Simulation summary

| formula | space group | method | result | experiment |
|---|---|---|---|---|
| cubic Co21Sn2B6 | Fm-3m | r2SCAN meta-GGA | μ_0M_s 1.08 T; electron spin polarisation at εF -51 % | saturation moment per atom = 0.514 μB (tau (Cr23C6 type), per Co atom, extrapolated to 0 K and infinite field) |
| rhombohedral Ni15O16 | R-3m | r²SCAN+U | μ_0M_s 0.16 T; electron spin polarisation at εF 100 % | - |
| orthorhombic TlPb2NpO8 | Cmmm | r2SCAN meta-GGA | μ_0M_s 0.082 T; electron spin polarisation at εF -12 % | - |
| tetragonal Sc3Mg | P4/mmm | r2SCAN meta-GGA | μ_0M_s 0.24 T; electron spin polarisation at εF 10 % | - |
| cubic Co2GaGe | Fm-3m | r2SCAN meta-GGA | μ_0M_s 0.36 T; electron spin polarisation at εF 27 % | - |
| monoclinic Yb2OS2 | P21/c | r2SCAN meta-GGA | μ_0M_s 0.25 T; electron spin polarisation at εF -80 % | - |
| monoclinic Li2Cu2F5 | P21/m | r2SCAN meta-GGA | μ_0M_s 0.12 T; electron spin polarisation at εF -100 % | - |
| hexagonal LaNi4Cu | P-6m2 | r2SCAN meta-GGA | μ_0M_s 0.14 T; electron spin polarisation at εF -55 % | - |
| hexagonal Hf2RuAl3 | P63/mmc | r2SCAN meta-GGA | μ_0M_s 0.046 T; electron spin polarisation at εF 28 % | - |
| rhombohedral NbNi | R-3m | r2SCAN meta-GGA | μ_0M_s 0.11 T; electron spin polarisation at εF 5 % | - |
| monoclinic Cs3UCl7 | Cm | r²SCAN+U | μ_0M_s 0.055 T | - |
| NbMnGaC | P-3m1 | r2SCAN meta-GGA | μ_0M_s 0.55 T; electron spin polarisation at εF -33 % | - |
| monoclinic Cs3Ca(AsO4)2 | C2/m | r2SCAN meta-GGA | μ_0M_s 0.044 T | - |
| orthorhombic TiRu7O16 | Immm | r2SCAN meta-GGA | μ_0M_s 0.090 T; electron spin polarisation at εF -2 % | - |
| triclinic Rh2IrPt6 | P-1 | r2SCAN meta-GGA | μ_0M_s 0.38 T; electron spin polarisation at εF 5 % | - |
| rhombohedral Cu3Ni3Te8 | R-3m | r2SCAN meta-GGA | μ_0M_s 0.053 T; electron spin polarisation at εF 9 % | - |